In6WO12 [R-3], Cr on In's site by DD-RSH-CAM → emission bandwidth at room temperature for electron capture by a center of charge +1 0.93 eV
rhodium(III) oxide(II), manganese incorporated on the rhodium sublattice by r2SCAN with HSE06 band edges (remark: further charges may be stable) → emission bandwidth at room temperature for electron capture by a center of charge +1 0.26 eV
2H-tungsten disulfide, nitrogen interstitial defect by r2SCAN+rVV10 with HSE06 band edges → emission bandwidth at room temperature for electron capture by a center of charge 0 0.19 eV
2H-WSe2 [P63/mmc], La on W's site by r2SCAN+rVV10 with HSE06 band edges (remark: further charges may be stable) → emission bandwidth at room temperature for electron capture by a center of charge 0 0.18 eV
Ba2(BO3)Br [P-3m1, no. 164], barium monovacancy, Wyckoff position 2d (1/3, 2/3, 0.07) by r2SCAN with HSE06 band edges (remark: further charges may be stable) → emission bandwidth at room temperature for electron capture by a center of charge -1 0.72 eV